Computed values

Within PBE+D3(BJ)+SOC, RbNaSe (F-43m, cubic) is found to have a unit-cell volume of 412.6 Å³ and a number of formula units Z of 4.